MoAcBa2O6 in P21/c was studied in r²SCAN+U shifted to the HSE06 gap, where its calculated onset above band gap equals 0.58 eV, its onset of direct absorption at 10 per μm equals 1.99 eV, its direct absorption at 589 nm equals 5.7 per μm and its efficiency of an ideal solar cell 0.5 μm thick by direct absorption equals 9.1 %.
Within r²SCAN+rVV10 shifted to the HSE06 gap, C28H32N2Si2 in P-1 is found to have a calculated onset above band gap of 0.09 eV, an onset of direct absorption at 10 per μm of 3.24 eV, a direct absorption at 589 nm of 0.00 per μm and an efficiency of an ideal solar cell 0.5 μm thick by direct absorption of 2.6 %.
ordered Rb1.5K0.5LiBi in P3m1 was studied in r²SCAN+rVV10 shifted to the HSE06 gap, where its calculated onset above band gap equals 0.21 eV, its onset of direct absorption at 10 per μm equals 1.90 eV, its direct absorption at 589 nm equals 25 per μm and its efficiency of an ideal solar cell 0.5 μm thick by direct absorption equals 14.9 %.
PaAgSe3 in C2/m was studied in r²SCAN+rVV10 shifted to the HSE06 gap, where its calculated onset above band gap equals 0.01 eV, its onset of direct absorption at 10 per μm equals 1.94 eV, its direct absorption at 589 nm equals 17 per μm and its efficiency of an ideal solar cell 0.5 μm thick by direct absorption equals 27.1 %.
Within r²SCAN+U shifted to the HSE06 gap, CrRb3F7 in P4/mbm is found to have a calculated onset above band gap of 2.00 eV, an onset of direct absorption at 10 per μm of 4.74 eV, a direct absorption at 589 nm of 0.00 per μm and an efficiency of an ideal solar cell 0.5 μm thick by direct absorption of 0.5 %.
rubidium germanium bromide in Pna21 was studied in r²SCAN+rVV10 shifted to the HSE06 gap, where its calculated onset above band gap equals 0.05 eV, its onset of direct absorption at 10 per μm equals 3.16 eV, its direct absorption at 589 nm equals 0.00 per μm and its efficiency of an ideal solar cell 0.5 μm thick by direct absorption equals 11.1 %.
Within r²SCAN+rVV10 shifted to the HSE06 gap, AcCeK2Te4 in P2/m is found to have a calculated onset above band gap of 0.96 eV, an onset of direct absorption at 10 per μm of 3.88 eV, a direct absorption at 589 nm of 0.00 per μm and an efficiency of an ideal solar cell 0.5 μm thick by direct absorption of 3.6 %.
Within r²SCAN+rVV10 shifted to the HSE06 gap, TlGdPo2 in R-3m is found to have a calculated onset above band gap of 0.79 eV, an onset of direct absorption at 10 per μm of 2.30 eV, a direct absorption at 589 nm of 7.3 per μm and an efficiency of an ideal solar cell 0.5 μm thick by direct absorption of 13.7 %.
CuYBaSe3 in Cmcm was studied in r²SCAN+rVV10 shifted to the HSE06 gap, where its calculated onset above band gap equals 0.72 eV, its onset of direct absorption at 10 per μm equals 3.56 eV, its direct absorption at 589 nm equals 0.00 per μm and its efficiency of an ideal solar cell 0.5 μm thick by direct absorption equals 9.1 %.
TiS2Cl2 in C2/m was studied in r²SCAN+rVV10 shifted to the HSE06 gap, where its calculated onset above band gap equals 0.09 eV, its onset of direct absorption at 10 per μm equals 3.27 eV, its direct absorption at 589 nm equals 1.5 per μm and its efficiency of an ideal solar cell 0.5 μm thick by direct absorption equals 19.1 %.
MnKF6 in P-1 was studied in r²SCAN+U shifted to the HSE06 gap, where its calculated onset above band gap equals 0.06 eV, its onset of direct absorption at 10 per μm equals 2.02 eV, its direct absorption at 589 nm equals 15 per μm and its efficiency of an ideal solar cell 0.5 μm thick by direct absorption equals 22.9 %.
CdLiRbSe2 in I-4m2 was studied in r²SCAN+rVV10 shifted to the HSE06 gap, where its calculated onset above band gap equals 0.10 eV, its onset of direct absorption at 10 per μm equals 3.52 eV, its direct absorption at 589 nm equals 0.00 per μm and its efficiency of an ideal solar cell 0.5 μm thick by direct absorption equals 11.1 %.